Simulation summary

Ba2RhTeO6 (R-3m); HSE06 with spin–orbit coupling; a-axis electrical conductivity per relaxation time σ/τ of the undoped material at 900 K 0.0019 ×10¹⁸ per Ω m s; intrinsic c-axis conductivity per unit relaxation time (σc/τ) at T = 900 K 0.00032 ×10¹⁸ per Ω m s
RuAl₂ (I4/mmm); HSE06 with spin–orbit coupling; 300 K conductivity-to-relaxation-time ratio (undoped) 0.00074 ×10¹⁸ per Ω m s; 600 K conductivity-to-relaxation-time ratio (undoped) 0.18 ×10¹⁸ per Ω m s; 900 K conductivity-to-relaxation-time ratio (undoped) 1.6 ×10¹⁸ per Ω m s
h-gallium telluride; HSE06 with spin–orbit coupling; a-axis electrical conductivity per relaxation time σ/τ of the undoped material at 600 K 0.0017 ×10¹⁸ per Ω m s; a-axis electrical conductivity per relaxation time σ/τ of the undoped material at 900 K 0.039 ×10¹⁸ per Ω m s; intrinsic c-axis conductivity per unit relaxation time (σc/τ) at T = 600 K 0.0033 ×10¹⁸ per Ω m s; intrinsic c-axis conductivity per unit relaxation time (σc/τ) at T = 900 K 0.073 ×10¹⁸ per Ω m s
SrInAs (Pnma); r2SCAN with spin–orbit coupling (remark: The undoped crystal's own electrons and holes change the coefficient by 10 μV/K or more up to 10²⁰ per cm³ at 300 K, up to 10²⁰ at 600 K and up to 10²⁰ at 900 K, and the second set's often at heavier doping and lower temperature too. Those values, of which some even have their sign reversed, hang on the overlap, and on giving electrons and holes the same relaxation time. r2SCAN can close a real gap. HSE06 gives these bands no gap); intrinsic c-axis conductivity per unit relaxation time (σc/τ) at T = 300 K 29 ×10¹⁸ per Ω m s; intrinsic c-axis conductivity per unit relaxation time (σc/τ) at T = 600 K 33 ×10¹⁸ per Ω m s; intrinsic c-axis conductivity per unit relaxation time (σc/τ) at T = 900 K 37 ×10¹⁸ per Ω m s
Ag2GeP2 (I-42d); r2SCAN with spin–orbit coupling (remark: The undoped crystal's own electrons and holes change the coefficient by 10 μV/K or more up to 10¹⁹ per cm³ at 300 K, up to 10¹⁹ at 600 K and up to 10²⁰ at 900 K, and the second set's often at heavier doping and lower temperature too. Those values, of which some even have their sign reversed, hang on the overlap, and on giving electrons and holes the same relaxation time. r2SCAN can close a real gap. HSE06 gives these bands a gap of 0.19 eV); a-axis electrical conductivity per relaxation time σ/τ of the undoped material at 300 K 1.4 ×10¹⁸ per Ω m s; a-axis electrical conductivity per relaxation time σ/τ of the undoped material at 600 K 2.7 ×10¹⁸ per Ω m s; a-axis electrical conductivity per relaxation time σ/τ of the undoped material at 900 K 4.4 ×10¹⁸ per Ω m s; intrinsic c-axis conductivity per unit relaxation time (σc/τ) at T = 300 K 2.0 ×10¹⁸ per Ω m s; intrinsic c-axis conductivity per unit relaxation time (σc/τ) at T = 600 K 3.3 ×10¹⁸ per Ω m s; intrinsic c-axis conductivity per unit relaxation time (σc/τ) at T = 900 K 4.6 ×10¹⁸ per Ω m s
ZnPdTeO₆ (P3̄1c); r2SCAN with spin–orbit coupling; 900 K conductivity-to-relaxation-time ratio (undoped) 0.00019 ×10¹⁸ per Ω m s
SrPdSi (P2₁3); r2SCAN with spin–orbit coupling (remark: The undoped crystal's own electrons and holes change the coefficient by 10 μV/K or more up to 10²¹ per cm³ at 300 K, up to 10²¹ at 600 K and up to 10²¹ at 900 K, and the second set's often at heavier doping and lower temperature too. Those values hang on the overlap, and on giving electrons and holes the same relaxation time. HSE06 gives these bands no gap); 300 K conductivity-to-relaxation-time ratio (undoped) 130 ×10¹⁸ per Ω m s; 600 K conductivity-to-relaxation-time ratio (undoped) 130 ×10¹⁸ per Ω m s; 900 K conductivity-to-relaxation-time ratio (undoped) 130 ×10¹⁸ per Ω m s
Cd3BeTe4 (I-42m); r2SCAN with spin–orbit coupling; 900 K conductivity-to-relaxation-time ratio (undoped) 0.00046 ×10¹⁸ per Ω m s
BiCuSCl₂ (Cmcm); r2SCAN with spin–orbit coupling (remark: The undoped crystal's own electrons and holes change the coefficient by 10 μV/K or more up to 10¹⁹ per cm³ at 600 K and up to 10²⁰ at 900 K, and the second set's often at heavier doping and lower temperature too. Those values, of which some even have their sign reversed, hang on the gap, and on giving electrons and holes the same relaxation time. r2SCAN usually makes a gap too narrow. HSE06 gives these bands a gap of 1.26 eV); 300 K conductivity-to-relaxation-time ratio (undoped) 0.00071 ×10¹⁸ per Ω m s; 600 K conductivity-to-relaxation-time ratio (undoped) 0.16 ×10¹⁸ per Ω m s; 900 K conductivity-to-relaxation-time ratio (undoped) 1.1 ×10¹⁸ per Ω m s
ZnGeSe₂ (P3m1); HSE06 with spin–orbit coupling; a-axis electrical conductivity per relaxation time σ/τ of the undoped material at 900 K 0.00087 ×10¹⁸ per Ω m s; intrinsic c-axis conductivity per unit relaxation time (σc/τ) at T = 900 K 0.00035 ×10¹⁸ per Ω m s
Zr₂TiNi₂Pd₂As₄ (Pm); r2SCAN with spin–orbit coupling (remark: The undoped crystal's own electrons and holes change the coefficient by 10 μV/K or more up to 10²⁰ per cm³ at 300 K, up to 10²¹ at 600 K and up to 10²¹ at 900 K, and the second set's often at heavier doping and lower temperature too. Those values, of which some even have their sign reversed, hang on the overlap, and on giving electrons and holes the same relaxation time. r2SCAN can close a real gap. HSE06 gives these bands no gap); undoped electrical conductivity over relaxation time along the best-conducting direction at 300 K 21 ×10¹⁸ per Ω m s; undoped electrical conductivity over relaxation time along the best-conducting direction at 600 K 26 ×10¹⁸ per Ω m s; undoped electrical conductivity over relaxation time along the best-conducting direction at 900 K 33 ×10¹⁸ per Ω m s; second-largest principal value of intrinsic σ/τ at 300 K 15 ×10¹⁸ per Ω m s; second-largest principal value of intrinsic σ/τ at 600 K 20 ×10¹⁸ per Ω m s; second-largest principal value of intrinsic σ/τ at 900 K 23 ×10¹⁸ per Ω m s
Mg₂InSbN₄ (Pmn2₁); r2SCAN with spin–orbit coupling; 900 K conductivity-to-relaxation-time ratio (undoped) 0.00070 ×10¹⁸ per Ω m s
CdZn₇Se₈ (F4̄3m); r2SCAN with spin–orbit coupling; 900 K conductivity-to-relaxation-time ratio (undoped) 0.00033 ×10¹⁸ per Ω m s
Cu₂ZnSiSe₄ (copper zinc silicon selenide) (I4̄2m); HSE06 with spin–orbit coupling; 900 K conductivity-to-relaxation-time ratio (undoped) 0.00041 ×10¹⁸ per Ω m s
Ba2HfSe4 (I4/mmm); r2SCAN with spin–orbit coupling (remark: The undoped crystal's own electrons and holes change the coefficient by 10 μV/K or more up to 10¹⁸ per cm³ at 600 K and up to 10¹⁹ at 900 K, and the second set's often at heavier doping and lower temperature too. Those values, of which some even have their sign reversed, hang on the gap, and on giving electrons and holes the same relaxation time. r2SCAN usually makes a gap too narrow. HSE06 gives these bands a gap of 1.12 eV); 600 K conductivity-to-relaxation-time ratio (undoped) 0.0066 ×10¹⁸ per Ω m s; 900 K conductivity-to-relaxation-time ratio (undoped) 0.15 ×10¹⁸ per Ω m s
SnSe₅ (C2/m); r2SCAN with spin–orbit coupling (remark: The undoped crystal's own electrons and holes change the coefficient by 10 μV/K or more up to 10¹⁸ per cm³ at 600 K and up to 10¹⁹ at 900 K, and the second set's often at heavier doping and lower temperature too. Those values, of which some even have their sign reversed, hang on the gap, and on giving electrons and holes the same relaxation time. r2SCAN usually makes a gap too narrow. HSE06 gives these bands a gap of 0.76 eV); undoped electrical conductivity over relaxation time along the best-conducting direction at 300 K 0.00017 ×10¹⁸ per Ω m s; undoped electrical conductivity over relaxation time along the best-conducting direction at 600 K 0.072 ×10¹⁸ per Ω m s; undoped electrical conductivity over relaxation time along the best-conducting direction at 900 K 0.74 ×10¹⁸ per Ω m s; second-largest principal value of intrinsic σ/τ at 300 K 0.00016 ×10¹⁸ per Ω m s; second-largest principal value of intrinsic σ/τ at 600 K 0.070 ×10¹⁸ per Ω m s; second-largest principal value of intrinsic σ/τ at 900 K 0.72 ×10¹⁸ per Ω m s
C₁₀H₈AgN₃O₂ (P2/c); r2SCAN with spin–orbit coupling (remark: The undoped crystal's own electrons and holes change the coefficient by 10 μV/K or more up to 10¹⁹ per cm³ at 900 K, and the second set's often at heavier doping and lower temperature too. Those values hang on the gap, and on giving electrons and holes the same relaxation time. r2SCAN usually makes a gap too narrow. HSE06 gives these bands a gap of 2.16 eV); 600 K conductivity-to-relaxation-time ratio (undoped) 0.00048 ×10¹⁸ per Ω m s; 900 K conductivity-to-relaxation-time ratio (undoped) 0.021 ×10¹⁸ per Ω m s
Tl₂Te₃ (dithallium tritelluride) (C2/c); r2SCAN with spin–orbit coupling (remark: The undoped crystal's own electrons and holes change the coefficient by 10 μV/K or more up to 10¹⁸ per cm³ at 600 K and up to 10¹⁹ at 900 K, and the second set's often at heavier doping and lower temperature too. Those values, of which some even have their sign reversed, hang on the gap, and on giving electrons and holes the same relaxation time. r2SCAN usually makes a gap too narrow. HSE06 gives these bands a gap of 0.68 eV); 300 K conductivity-to-relaxation-time ratio (undoped) 0.00011 ×10¹⁸ per Ω m s; 600 K conductivity-to-relaxation-time ratio (undoped) 0.053 ×10¹⁸ per Ω m s; 900 K conductivity-to-relaxation-time ratio (undoped) 0.58 ×10¹⁸ per Ω m s
orthorhombic zinc monoantimonide (Pbca); r2SCAN with spin–orbit coupling (remark: The undoped crystal's own electrons and holes change the coefficient by 10 μV/K or more up to 10¹⁹ per cm³ at 600 K and up to 10¹⁹ at 900 K, and the second set's often at heavier doping and lower temperature too. Those values, of which some even have their sign reversed, hang on the gap, and on giving electrons and holes the same relaxation time. r2SCAN usually makes a gap too narrow. HSE06 gives these bands a gap of 0.57 eV); a-axis electrical conductivity per relaxation time σ/τ of the undoped material at 300 K 0.0035 ×10¹⁸ per Ω m s; a-axis electrical conductivity per relaxation time σ/τ of the undoped material at 600 K 0.25 ×10¹⁸ per Ω m s; a-axis electrical conductivity per relaxation time σ/τ of the undoped material at 900 K 1.3 ×10¹⁸ per Ω m s; σb/τ (undoped, 300 K) 0.0031 ×10¹⁸ per Ω m s; σb/τ (undoped, 600 K) 0.23 ×10¹⁸ per Ω m s; σb/τ (undoped, 900 K) 1.3 ×10¹⁸ per Ω m s
GeNb₃S₆ (P6₃/mcm); r2SCAN with spin–orbit coupling (remark: The undoped crystal's own electrons and holes change the coefficient by 10 μV/K or more up to 10²¹ per cm³ at 300 K, up to 10²¹ at 600 K and up to 10²¹ at 900 K, and the second set's often at heavier doping and lower temperature too. Those values hang on the overlap, and on giving electrons and holes the same relaxation time. r2SCAN can close a real gap. HSE06 gives these bands no gap); 300 K conductivity-to-relaxation-time ratio (undoped) 110 ×10¹⁸ per Ω m s; 600 K conductivity-to-relaxation-time ratio (undoped) 110 ×10¹⁸ per Ω m s; 900 K conductivity-to-relaxation-time ratio (undoped) 100 ×10¹⁸ per Ω m s
Rh₃InPbS₂ (R3̄m); HSE06 with spin–orbit coupling; 300 K conductivity-to-relaxation-time ratio (undoped) 66 ×10¹⁸ per Ω m s; 600 K conductivity-to-relaxation-time ratio (undoped) 68 ×10¹⁸ per Ω m s; 900 K conductivity-to-relaxation-time ratio (undoped) 72 ×10¹⁸ per Ω m s
InBi (P4/nmm); r2SCAN with spin–orbit coupling (remark: The undoped crystal's own electrons and holes change the coefficient by 10 μV/K or more up to 10²⁰ per cm³ at 300 K, up to 10²¹ at 600 K and up to 10²¹ at 900 K, and the second set's often at heavier doping and lower temperature too. Those values hang on the overlap, and on giving electrons and holes the same relaxation time. r2SCAN can close a real gap. HSE06 gives these bands no gap); a-axis electrical conductivity per relaxation time σ/τ of the undoped material at 300 K 74 ×10¹⁸ per Ω m s; a-axis electrical conductivity per relaxation time σ/τ of the undoped material at 600 K 82 ×10¹⁸ per Ω m s; a-axis electrical conductivity per relaxation time σ/τ of the undoped material at 900 K 95 ×10¹⁸ per Ω m s; intrinsic c-axis conductivity per unit relaxation time (σc/τ) at T = 300 K 36 ×10¹⁸ per Ω m s; intrinsic c-axis conductivity per unit relaxation time (σc/τ) at T = 600 K 40 ×10¹⁸ per Ω m s; intrinsic c-axis conductivity per unit relaxation time (σc/τ) at T = 900 K 46 ×10¹⁸ per Ω m s
Ca₂BiIrO₈ (Cmmm); r2SCAN with spin–orbit coupling (remark: The undoped crystal's own electrons and holes change the coefficient by 10 μV/K or more up to 10¹⁹ per cm³ at 600 K and up to 10²⁰ at 900 K, and the second set's often at heavier doping and lower temperature too. Those values hang on the gap, and on giving electrons and holes the same relaxation time. r2SCAN usually makes a gap too narrow. HSE06 gives these bands a gap of 1.25 eV); 300 K conductivity-to-relaxation-time ratio (undoped) 0.0011 ×10¹⁸ per Ω m s; 600 K conductivity-to-relaxation-time ratio (undoped) 0.21 ×10¹⁸ per Ω m s; 900 K conductivity-to-relaxation-time ratio (undoped) 1.2 ×10¹⁸ per Ω m s
BaMg₅Sb₄ (P3̄m1); r2SCAN with spin–orbit coupling (remark: The undoped crystal's own electrons and holes change the coefficient by 10 μV/K or more up to 10¹⁸ per cm³ at 600 K and up to 10¹⁹ at 900 K, and the second set's often at heavier doping and lower temperature too. Those values, of which some even have their sign reversed, hang on the gap, and on giving electrons and holes the same relaxation time. r2SCAN usually makes a gap too narrow. HSE06 gives these bands a gap of 0.65 eV); 300 K conductivity-to-relaxation-time ratio (undoped) 1.9e-05 ×10¹⁸ per Ω m s; 600 K conductivity-to-relaxation-time ratio (undoped) 0.017 ×10¹⁸ per Ω m s; 900 K conductivity-to-relaxation-time ratio (undoped) 0.22 ×10¹⁸ per Ω m s